Calculated properties

CsZn4P3 (P4/mmm)
functional: DFT-r2SCAN
wave-like tunneling fraction of the lattice thermal conductivity at 300 K from the Boltzmann transport equation with r2SCAN: 7 %
ratio of maximum to minimum directional lattice thermal conductivity at 300 K from the Boltzmann transport equation with the r2SCAN functional: 2.43
proportion of heat-carrying phonon scattering due to four-phonon interactions in an r2SCAN BTE calculation at 300 K: 15 %

B1 Li3 O8 P2 (P-1)
functional: Boltzmann equation in r2SCAN
wave-like tunneling fraction of the lattice thermal conductivity at 300 K from the Boltzmann transport equation with r2SCAN: 20 %
average κL (r2SCAN, 300 K): 3.4 W/m·K
ratio of maximum to minimum directional lattice thermal conductivity at 300 K from the Boltzmann transport equation with the r2SCAN functional: 1.87
300 K lattice thermal conductivity (LTC) in the lowest-κ direction from r2SCAN Boltzmann transport calculations: 2.39 W/m·K
mean relative phonon linewidth at 300 K (r2SCAN): 3.6 %